| compound | space group | functional | result |
|---|---|---|---|
| Ca4PdZn | P4/mmm | DFT-r2SCAN | unit cell volume (Z = 1) 175.3 Å³ |
| PtAlO4 | Cmmm | DFT-PBEsol | unit cell volume 119.0 Å³; number of formula units Z 2 |